DFT results

r²SCAN+rVV10 run on zinc indium oxide glass (In/(Zn+In) = 0.33) (remark: a learned potential made the glass) finished: ρ = 6.14 g/cc
r²SCAN+rVV10 run on Te₀.₆Ge₀.₂₈Se₀.₁₂ glass (remark: a learned potential made the glass) finished: ρ = 5.22 g/cc
r²SCAN+rVV10 run on Se₀.₈₈Si₀.₁₂ glass (remark: a learned potential made the glass) finished: ρ = 3.90 g/cc
r²SCAN run on Zr₄CoAl (P4/mcc, tetragonal) (remark: elastically unstable) finished: mass density = 6.31 g/cc
r²SCAN run on Zr5In4 (I4/mmm) finished: mass density = 7.60 g/cc, energy relative to competing phases = 24 meV/atom, cohesive energy of the solid = 4.61 eV per atom, D(EF) = 0.72 per eV per atom
r²SCAN run on CuCr₅Se₈ (F-43m, cubic) finished: mass density = 5.50 g/cc
r²SCAN+rVV10 run on Pd3SnO5 (P2/m) finished: mass density = 7.79 g/cc, energy relative to competing phases = 46 meV/atom, cohesive energy of the solid = 4.46 eV per atom, D(EF) = 0.11 per eV per atom
r²SCAN run on C15 ZrMo2 (Fd-3m) finished: mass density = 8.58 g/cc, energy relative to competing phases = -106 meV/atom, cohesive energy of the solid = 5.78 eV per atom, D(EF) = 0.50 per eV per atom [experimental value: density 8.605 g/cm³ (C15 Laves, polycrystal, theoretical density from lattice constant, XRD)]
r²SCAN run on Lu₂ZrWRu₄ (R-3m, rhombohedral) finished: mass density = 12.64 g/cc, energy relative to competing phases = 43 meV/atom, cohesive energy of the solid = 6.36 eV per atom, D(EF) = 0.13 per eV per atom
r²SCAN+U run on Sm2NiTiO6 (P21/c) finished: mass density = 7.16 g/cc
r²SCAN run on Hf₃S₄ (Pnnm, orthorhombic) finished: mass density = 8.36 g/cc, energy relative to competing phases = 54 meV/atom, D(EF) = 0.18 per eV per atom
r²SCAN run on TaNb₁₂In₃ (Pmmm, orthorhombic) finished: mass density = 9.15 g/cc